formula, space group, system, method, strain averaged over the two transverse directions [%]
FeCo3Al2, "P4/mmm, tetragonal", uniaxial strain ∥ [001]: +1%, PBEsol, -0.334
NiSnF6, "R-3, rhombohedral", uniaxial strain ∥ [0001]: -2%, HSE06, 1.056
SrCaLa4In2N2, "I4/mmm, tetragonal", uniaxial strain ∥ [110]: +3.6%, r²SCAN, -0.823
Hf2VMo2, "R-3m, rhombohedral", uniaxial strain ∥ [11-20]: +2.4%, r²SCAN, -0.835